DFT (r2SCAN) run on SrCa2S3 (P-3m1) finished: bulk modulus = 58 GPa
DFT (r2SCAN) run on Y2CuInS4 (Cmcm, No. 63), at a temperature of 300 K finished: cubic forces at classical thermal displacements percent of harmonic = 20, four phonon percent of heat carrying phonons scattering = 23, tunnelling percent of conductivity = 18
DFT (r2SCAN) run on Ir2VGa (I4/mmm, No. 139) finished: resistivity times mean free path along worst axis = 24.5 ×10⁻¹⁶ Ω m², spin polarisation of current = -18 %
DFT (r2SCAN) run on BaMg2Sn2 (P4/nmm, No. 129) finished: reflectance (450 nm) = 50 %, reflectance (550 nm) = 52 %, reflectance (633 nm) = 50 %, reflectance (650 nm) = 49 %
DFT (r2SCAN) run on V2Ni3Ga (Cmmm) finished: elastic constant (C11) = 231 GPa, elastic constant (C12) = 133 GPa, elastic constant (C13) = 169 GPa, elastic constant (C22) = 225 GPa, elastic constant (C23) = 188 GPa, elastic constant (C33) = 253 GPa
hybrid DFT (HSE06) run on Ca2VO4 (Pbca, No. 61) finished: magnetic moment = 0.00 μB per atom
r2SCAN+rVV10 run on C18H28FeN14O2Se2 (P-1, No. 2), 57Fe Mössbauer parameters finished: isomer shift against α-iron (Fe) = 0.37 mm/s, quadrupole splitting (Fe) = -0.26 mm/s, field gradient Vzz (Fe) = -1.55 ×10²¹ V/m², field gradient's asymmetry (Fe) = 0.23
r2SCAN+rVV10 run on C17H15BrO3S (P-1, No. 2) finished: formation energy = -0.15 eV per atom
r2SCAN+rVV10 run on GdYZr2Sb2 (I4mm, No. 107) finished: nearest neighbours (Zr–Zr) = 3.01 Å, nearest neighbours (Zr–Sb) = 3.05 Å, nearest neighbours (Y–Sb) = 3.11 Å, nearest neighbours (Gd–Sb) = 3.12 Å
DFT (r2SCAN) run on CrRuZn (I4mm, No. 107) finished: bulk modulus = 170 GPa
r2SCAN + SOC run on AgInP2Se6 (P-31c, No. 163), CB electrons (remark: The undoped crystal's own electrons and holes change the coefficient by 10 μV/K or more up to 10¹⁸ per cm³ at 900 K, and the second set's often at heavier doping and lower temperature too. Those values hang on the gap, and on giving electrons and holes the same relaxation time. r2SCAN usually makes a gap too narrow. HSE06 gives these bands a gap of 1.42 eV) finished: Seebeck coefficient at 600 K (doping 1e+18 per cm³) = -394 μV/K, Seebeck coefficient at 600 K (doping 1e+19 per cm³) = -205 μV/K, Seebeck coefficient at 600 K (doping 1e+20 per cm³) = -75 μV/K
DFT (r2SCAN) run on Ba2LaHfO6 (C2/m, No. 12) finished: bulk modulus = 108 GPa
DFT (r2SCAN) run on Ba2Pt3 (Cmce, No. 64) finished: permittivity at 633 nm (ε1) = 5.8, permittivity at 633 nm (ε2) = 13
DFT (r2SCAN) run on Sr2BN2Cl(101) (Pnma, No. 62), terminated by Sr over N, Cl and B, from the bulk band edges finished: surface ionization energy = 3.15 eV
DFT (r2SCAN) run on GaAl3N4 (P-43m, No. 215) finished: refractive index = 2.128
SCAN run on SbAl2B2As5 (R3m) finished: density of states within about 0.2 eV of the Fermi level = 0.374 states/eV per atom
DFT (r2SCAN) run on HfRh5In4 (P4/mmm, No. 123) finished: mean Bader basin volume (Hf) = 12.4 Å³, mean Bader basin volume (Rh) = 18.6 Å³, mean Bader basin volume (In) = 15.3 Å³
DFT (r2SCAN) run on AlZr4N3 (P63/mmc) finished: bulk modulus = 190 GPa
r2SCAN+rVV10 run on P21/c Pt5Se4(001) on F-43m InSb(110) finished: shortest distance across = 2.64 Å, interface dipole = 0.81 eV
PET-MAD-S 1.6 (machine-learned potential) run on CaLa2SiN (P4/mmm, No. 123) finished: bulk modulus = 73 GPa
hybrid DFT (HSE06) run on HgGa2S2Se2 (P1, No. 1) finished: electron effective mass = 0.18 electron masses
r2SCAN + SOC run on CaSn4Te5 (I4/mmm), holes (remark: The undoped crystal's own electrons and holes change the coefficient by 10 μV/K or more up to 10¹⁹ per cm³ at 600 K and up to 10¹⁹ at 900 K, and the second set's often at heavier doping and lower temperature too. Those values hang on the gap, and on giving electrons and holes the same relaxation time. r2SCAN usually makes a gap too narrow. HSE06 gives these bands a gap of 0.32 eV) finished: Seebeck coefficient at 300 K (doping 1e+18 per cm³) = 265 μV/K, Seebeck coefficient at 300 K (doping 1e+19 per cm³) = 120 μV/K, Seebeck coefficient at 300 K (doping 1e+20 per cm³) = 72 μV/K, Seebeck coefficient at 300 K (doping 1e+21 per cm³) = 19 μV/K
DFT (r2SCAN) run on fcc Ca finished: density = 1.54 g/cm³, energy above competing phases = 0 meV/atom; vs experiment: density 1.54 g/cm³ (cubic)
hybrid DFT (HSE06) run on Ba(PF6)F (P-1) finished: theoretical band gap = 8.69 eV